Calculated properties

* FeNi (Pm-3m, #221): AM05 unit cell volume 22.05 Å³, number of atoms in the cell 2